Calculated properties

## potassium thallium chloride (KTl3Cl4) in #221
r2SCAN+rVV10 results
magnetic moment per formula unit: 0.00 μB

## iron cobalt boride (Fe2CoB3) in #2
r2SCAN meta-GGA results
magnetic moment per formula unit: 4.48 μB

## Ti2MoGe in Fm-3m
r2SCAN meta-GGA results
magnetic moment per formula unit: 0.00 μB

## lanthanum zinc antimonide (LaZnSb2) in #129
r2SCAN meta-GGA results
magnetic moment per formula unit: 0.00 μB

## Sr7Ca2 intermetallic in #189
r2SCAN meta-GGA results
magnetic moment per formula unit: 0.00 μB

## LiHoCdP2 in Pnma
r2SCAN meta-GGA results
remark: 4f moments left out
magnetic moment per formula unit: 0.00 μB

## Cu2CdO4 in I41/amd
r2SCAN meta-GGA results
magnetic moment per formula unit: 0.00 μB

## monoclinic CoAs2
r2SCAN+rVV10 results
magnetic moment per formula unit: 0.00 μB

## BaSrAlNbO6 in F-43m
r2SCAN meta-GGA results
magnetic moment per formula unit: 0.00 μB

## CuZnAl2GeSi2BN8 in #3
HSE06 hybrid DFT results
magnetic moment per formula unit: 0.00 μB

## TaSb2 in C2/m
DFT (PBE) results
magnetic moment per formula unit: 0.00 μB

## Co4Ag4CuRu3 intermetallic in #8
r2SCAN meta-GGA results
remark: another spin order may be lower
magnetic moment per formula unit: 12.23 μB

## MgAuAl intermetallic in #216
r2SCAN meta-GGA results
magnetic moment per formula unit: 0.00 μB

## strontium tantalum vanadium oxide (Sr3Ta2VO9) in #164
r2SCAN+U results
magnetic moment per formula unit: 0.00 μB

## barium silver molybdenum oxide (Ba4AgMo5O20) in #88
r2SCAN+U results
remark: the magnetic order is undecided
magnetic moment per formula unit: 1.00 μB

## Sb2SiS6 in #2
r2SCAN+rVV10 results
magnetic moment per formula unit: 0.00 μB

## AlCo intermetallic in #12
DFT (PBE) results
magnetic moment per formula unit: 0.43 μB

## LiCu15Ga16Te16S16 in #1
r2SCANh results
magnetic moment per formula unit: 0.00 μB

## primitive tetragonal DyRh4B4
r2SCAN meta-GGA results
remark: 4f moments left out
magnetic moment per formula unit: 0.00 μB

## InCr2Fe3O9 in Cmcm
PBE+U results
remark: another spin order may be lower
magnetic moment per formula unit: 1.01 μB

## lanthanum iridium bismuth oxide (LaIrBiO6) in #163
HSE06 hybrid DFT results
remark: another spin order may be lower
magnetic moment per formula unit: 1.00 μB

## calcium aluminum chromium oxide (CaAlCrO4) in #11
r2SCAN meta-GGA results
magnetic moment per formula unit: 0.00 μB

## TiSb2 in I4/mcm
r2SCAN+rVV10 results
magnetic moment per formula unit: 0.00 μB

## Mo3VS4Se4 in P3m1
PBE+D2 results
remark: another spin order may be lower
magnetic moment per formula unit: 0.79 μB

## sodium lithium gadolinium bromide (Na2LiGdBr6) in #146
r2SCAN+rVV10 results
remark: the magnetic order is undecided
magnetic moment per formula unit: 7.0 μB

## hafnium titanium nitride (Hf2TiN4) in #62
r2SCAN+rVV10 results
magnetic moment per formula unit: 0.00 μB

## Fe5Ni3 in Cmmm
DFT (PBE) results
remark: doubtful
magnetic moment per formula unit: 9.13 μB

## copper tin tungsten selenide (Cu6SnWSe8) in #216
r2SCAN meta-GGA results
magnetic moment per formula unit: 0.00 μB

## iron nickel germanide (Fe2Ni6Ge) in #12
r2SCAN meta-GGA results
magnetic moment per formula unit: 9.56 μB

## CsRbCd2BrCl5 in Pmc21
r2SCAN+rVV10 results
magnetic moment per formula unit: 0.00 μB

## ThZr5Ni2 intermetallic in #8
r2SCAN meta-GGA results
magnetic moment per formula unit: 0.00 μB

## vanadium iron germanide (V12FeGe3) in #47
r2SCAN meta-GGA results
magnetic moment per formula unit: 0.71 μB